Crystal  Symmetry  System  Functional  Work function Φ [eV]
CuAsTeSe  P21/m  (001) surface  r²SCAN  4.41
Fe3Ir  Fm-3m  (100) surface, ending in half a plane of Fe over FeIr  r²SCAN  3.71
Rh4ZnSi2 (rhodium zinc silicide)  P4/mmm, No. 123  (112) face  r²SCAN  4.82
Ti5RhSb2  I4/mcm  (100) surface  r²SCAN  4.17